## a-Zr₃₃.₃₃O₆₆.₆₇, Tiᵢ
hybrid DFT (HSE06) results
remark: this method missed its lab check; a learned potential made the glass
standard deviation of the site distribution of vertical levels for the +4 to +3 transition, referenced to the valence band top: 0.23 eV
standard deviation of the site distribution of vertical levels for the +3 to +4 transition, referenced to the valence band top: 0.19 eV
standard deviation of the site distribution of vertical levels for the +2 to +3 transition, referenced to the valence band top: 0.30 eV
standard deviation of the site distribution of vertical levels for the +1 to +2 transition, referenced to the valence band top: 0.33 eV

## amorphous WO3, Ta on W's site
hybrid DFT (HSE06) results
remark: this method missed its lab check; a learned potential made the glass; only 2 of 6 sites gave a value
standard deviation of the site distribution of vertical levels for the -1 to 0 transition, referenced to the valence band top: 0.00 eV

## amorphous Ta2O5, Pt on Ta's site
hybrid DFT (HSE06) results
remark: this method missed its lab check; a learned potential made the glass; often inside a band
standard deviation of the site distribution of vertical levels for the -1 to -2 transition, referenced to the valence band top: 0.25 eV

## a-Hf₁₈.₁₈Si₁₈.₁₈O₄₅.₄₅N₁₈.₁₈, Nᵢ
hybrid DFT (HSE06) results
remark: this method missed its lab check in oxides; a learned potential made the glass
standard deviation of the site distribution of vertical levels for the +1 to 0 transition, referenced to the valence band top: 0.55 eV
standard deviation of the site distribution of vertical levels for the 0 to +1 transition, referenced to the valence band top: 0.18 eV
standard deviation of the site distribution of vertical levels for the 0 to -1 transition, referenced to the valence band top: 0.79 eV
standard deviation of the site distribution of vertical levels for the -1 to 0 transition, referenced to the valence band top: 0.48 eV
standard deviation of the site distribution of vertical levels for the -2 to -3 transition, referenced to the valence band top: 0.35 eV
standard deviation of the site distribution of vertical levels for the -3 to -2 transition, referenced to the valence band top: 0.36 eV